Computed values

1. Pb₂PaVO₆ in P2₁/c: DFT-r2SCAN AFM ordering temperature (TN) 24 K, T_MFA 37 K, Curie–Weiss temperature -31 K, magnon bandwidth W 10 meV, maximum spin-wave velocity 6.9 km/s, magnon velocity (minimum) 1.9 km/s
2. Rb3SrMn2F9 in P-3m1: r2SCAN+U AFM ordering temperature (TN) 15 K, T_MFA 44 K, Curie–Weiss temperature -46 K, magnon bandwidth W 4.5 meV, maximum spin-wave velocity 1.7 km/s